crystal  symmetry  functional  result
SrNiPdZn  R3m  r2SCAN  field gradient Vzz (Sr) -8.74 ×10²¹ V/m²; field gradient's asymmetry (Sr) 0.00; quadrupole coupling size (Sr) 64.5 MHz; highest NQR line (Sr) 10.7 MHz; field gradient Vzz (Ni) 3.10 ×10²¹ V/m²; field gradient's asymmetry (Ni) 0.00
intermetallic Sc<sub>4</sub>IrZnGa<sub>2</sub>  R-3m  r2SCAN  field gradient Vzz (Zn) -1.29 ×10²¹ V/m²; field gradient's asymmetry (Zn) 0.00; quadrupole coupling size (Zn) 3.81 MHz; highest NQR line (Zn) 1.14 MHz; field gradient Vzz (Ga) 1.23 ×10²¹ V/m²; field gradient's asymmetry (Ga) 0.00
barium chromium protactinium oxide BaCr<sub>2</sub>PaO<sub>8</sub>  P-1  r²SCAN+U  field gradient Vzz (Ba) -5.90 ×10²¹ V/m²; field gradient's asymmetry (Ba) 0.40; quadrupole coupling size (Ba) 33.7 MHz; highest NQR line (Ba) 17.3 MHz
barium calcium rhenium nitride Ba<sub>3</sub>CaRe<sub>2</sub>N<sub>6</sub>  P-3m1  r2SCAN  field gradient Vzz (Ca) -2.58 ×10²¹ V/m²; field gradient's asymmetry (Ca) 0.00; quadrupole coupling size (Ca) 2.55 MHz; highest NQR line (Ca) 0.546 MHz; field gradient Vzz (Re) 55.7 ×10²¹ V/m²; field gradient's asymmetry (Re) 0.00